1. rhombohedral pyrochlore La3Zn2Sb3O14, positive charge carriers (holes): r2SCAN + SOC S at carrier concentration 1e+18 cm⁻³ and T = 600 K 735 uV/K, S at carrier concentration 1e+19 cm⁻³ and T = 600 K 537 uV/K, S at carrier concentration 1e+20 cm⁻³ and T = 600 K 340 uV/K, S at carrier concentration 1e+21 cm⁻³ and T = 600 K 153 uV/K